Computed values

We ran r2SCAN meta-GGA on IrRu₇B₁₆ (space group Pmm2) and found that its K0 is 296 GPa.
When the orthorhombic HfSi(110)/cubic MnSe(100) interface is calculated with r2SCAN+rVV10, the smallest cross-interface atomic separation is 2.44 angstrom and the interface dipole is 0.31 eV.
We ran HSE06 hybrid DFT on a sulfur-on-oxygen substitution in Bi₂YbO₄I (space group P4/mmm) (1 in 16) and found that its near-Fermi-level density of states (DOS, window half-width ≈ 0.4 eV) is 0.395 states/eV per atom.
When a vacancy on the antimony sublattice in Rb₃Sb₂Br₉ (space group P2₁/c) (site 4e at 0.32 0.51 0.15) is calculated with r2SCAN+rVV10 with HSE06 band edges (remark: further charges may be stable), the trap level Et − Ev (2-/3-) is 1.73 eV and the trap depth Ec − Et (2-/3-) is 1.03 eV.
When Hf2C (space group R-3m) is calculated with r2SCAN+D4, the K0 is 143 GPa.
When Os₃Bi₃O₁₁ (space group Pn3̄) is calculated with DFT (PBEsol), the K0 is 175 GPa.
When the (100) surface of Ti2VO5 (space group C2/c) (ending in O over Ti, from the bulk band edges) is calculated with r2SCAN+U, the valence band maximum below the vacuum level is 4.56 eV.
When HoAsSe (space group Pnma) (at 600 K) is calculated with r2SCAN meta-GGA, the Λ_median of heat-carrying phonons is 8.2 nm, the median speed of heat-carrying phonons is 2.0 km s⁻¹ and the median heat-carrier lifetime is 4.4 ps.
We ran r2SCAN meta-GGA on Al₈Co₂Mn (space group Cmmm) and found that its calculated energy band gap is 0.00 eV.
When TiCu₂O₃ (space group Cm) is calculated with r2SCAN meta-GGA, the net magnetic moment μ is 0.00 μ_B/atom.
When the In₃Rh/HfSiO₄ interface is calculated with r2SCAN with HSE06 band edges (remark: a learned potential made the glass; doubtful), the p-type SBH is 4.512 eV.
We ran r2SCAN meta-GGA on a neutral vacancy on the selenium sublattice in Cd₂Ca₃As₂Se₂ (space group Pnnm) and found that its ΔM_tot per vacancy is 0.00 μB.